formula  symmetry  case  functional  remark  result
BaPbS2  I41/amd  (100) face  r2SCAN+rVV10  -  surface ionization energy 4.4 eV
Mo3Al2C  P4132  W substituting for Mo, 1 in 12  r2SCAN+SOC  doubtful: it includes the strain energy of another functional's geometry  substitution energy 0.3 eV
Ca2Zr3O8  C2/m  -  HSE  -  computed least direct gap 5.57 eV; computed band gap with spin-orbit coupling 5.46 eV; density 4.31 g/cm³; energy above competing phases 40 meV/atom
Mg2CoH5  I4mm  -  r²SCAN  -  electron density of states mass 1.1 m_e; effective density of conduction states at 300 K 2.9e+19 per cm³; distance to the next conduction band 2.05 eV; hole mass 0.71 m_e; hole density of states mass 0.69 m_e; effective density of valence states at 300 K 1.4e+19 per cm³
TiSe2/ML GaS  -  -  r2SCAN+rVV10  -  unrelaxed work of separation 0.273 J/m²; spacing 3.24 Å; work function of the contact 5.52 eV; change of vacuum level on adding the sheet -0.142 eV
TlGaTe2  I4/mcm  -  r2SCAN and r2SCAN+rVV10  -  electronic permittivity 11.7; ionic permittivity 19.8; refractive index 3.42; birefringence 0.160; reflectance below the gap 0.300; electronic polarisability 22.8 Å³ per formula unit
SrPdCd  P-6m2  -  GGA-PBEsol  -  computed band gap 0.0 eV
AgWO4  P2/c  -  r²SCAN  elastically unstable  elastic constant (C46) 18.1 GPa